DFT results

At the r2SCAN level, Cr4AlSiC2 in P-6m2, no. 187 shows a DOS at the Fermi level of 0.43 per eV per atom.

At the r2SCAN+rVV10 level, Na2(NH3)2B12H12 in P-3m1, no. 164 shows an E_form of -0.36 eV/atom.

According to r2SCAN, YAu4GaAl2 in R-3m, no. 166 has an interband part of Im ε(ω) at a photon energy of 3 eV of 14 and an interband part of Im ε(ω) at a photon energy of 5 eV of 4.7.

At the r2SCAN level, VPd2Au in I4/mmm, no. 139 shows an incompressibility of 171 GPa.